First-principles data

Within PET-OMAD-S (machine-learned potential), orthorhombic Nb$_2$TiC$_3$ (Immm, #71) is found to have a volume of the conventional unit cell (12 atoms) of 127.9 Å³.
Within r2SCAN meta-GGA, monoclinic CsRbCu$_6$Se$_4$ (Cm, #8) is found to have a volume of the conventional unit cell (24 atoms) of 509.2 Å³ and a volume per atom of 21.22 Å³.
MgIn2S4 (Fd-3m) was studied in MS2, where its cell volume V equals 1251 Å³ and its number of atoms in the cell equals 56.
Within r²SCAN+rVV10, triclinic AgVAs$_2$S$_6$ (P1, #1) is found to have a unit cell volume of 212.4 Å³ and a number of atoms in the cell of 10.
Within r2SCAN meta-GGA, hexagonal TiCoGe (P-62m, #189) is found to have a volume of the conventional unit cell (9 atoms) of 122.9 Å³.
Within r2SCAN meta-GGA, tetragonal Mn$_2$WGe (I4/mmm, #139) is found to have a unit cell volume (8 atoms) of 113.4 Å³ and a volume per atom of 14.17 Å³.
tetragonal Ta$_2$Co$_2$AlSb (I-42d, #122) was studied in vdW-DF2, where its unit cell volume equals 427.4 Å³, its number of atoms in the cell equals 24 and its volume per atom equals 17.81 Å³.
monoclinic Li$_3$VO$_4$ (lithium orthovanadate) (P2/c, #13) was studied in DFT (PBEsol), where its unit cell volume (16 atoms) equals 133.5 Å³.
zincblende zinc sulfide was studied in r2SCAN meta-GGA, where its unit cell volume equals 156.6 Å³ and its number of atoms in the cell equals 8.
Within r2SCAN meta-GGA, Ce5Ru19P12 (P-62m) is found to have a unit cell volume of 539.6 Å³, a number of atoms in the cell of 36 and a volume per atom of 14.99 Å³.
Within PET-OMat-S (machine-learned potential), trigonal Zr$_3$W$_3$Al$_2$C$_4$ (P3m1, #156) is found to have a conventional cell volume (Z = 1) of 166.3 Å³.
BaYCuSe3 (Cmcm) was studied in SG4, where its unit cell volume equals 591.9 Å³, its number of formula units Z equals 4 and its volume per atom equals 24.66 Å³.
hexagonal Li3Sb (P63/mmc) was studied in PET-MAD-S 1.6 (machine-learned potential), where its unit cell volume (8 atoms) equals 157.0 Å³.
Within DFT (PBEsol), monoclinic KCuH$_2$ (C2/m, #12) is found to have a unit-cell volume of 247.3 Å³, a number of atoms in the cell of 16 and a volume per atom of 15.46 Å³.
Within r2SCAN meta-GGA, hexagonal ThRh$_2$In (P6$_3$/mmc, #194) is found to have a cell volume (8 atoms) of 162.6 Å³.
tetragonal bismuth oxybromide was studied in PET-MAD-S 1.6+D3(BJ) (machine-learned potential), where its volume of the conventional unit cell (Z = 2) equals 124.6 Å³.
Within HISS, tetragonal YSbO$_4$ (I4$_1$/a, #88) is found to have a volume of the conventional unit cell (Z = 4) of 296.5 Å³.
orthorhombic Cs$_2$CdTe$_2$ (Ibam, #72) was studied in r2SCAN meta-GGA, where its unit cell volume equals 929.6 Å³ and its number of atoms in the cell equals 20.
Within PET-MAD-S 1.6+D3(BJ) (machine-learned potential), rhombohedral Bi$_3$InS$_3$Se$_3$ (R3m, #160) is found to have a volume of the conventional unit cell (hexagonal axes, 30 atoms) of 790.8 Å³.
monoclinic CeYO$_2$Se (Cm, #8) was studied in r2SCAN meta-GGA, where its unit cell volume equals 197.7 Å³, its number of formula units Z equals 2 and its volume per atom equals 19.77 Å³.
Rb2Cu2Ti2PN3 (Fmm2) was studied in MACE-MPA-0 (machine-learned potential), where its unit cell volume (Z = 4) equals 757.3 Å³.
Within r2SCAN meta-GGA, rhombohedral Co$_2$Sn$_3$S$_3$ (R-3, #148) is found to have a conventional cell volume (hexagonal axes) of 1808 Å³ and a number of atoms in the cell of 96.
Within DFT (PBEsol), B2 TaRu (Pm-3m, #221) is found to have a unit cell volume of 31.02 Å³ and a number of atoms in the cell of 2.
Within r2SCAN meta-GGA, tetragonal InGa$_2$AlSb$_4$ (I-42m, #121) is found to have a cell volume V of 487.9 Å³ and a number of formula units Z of 2.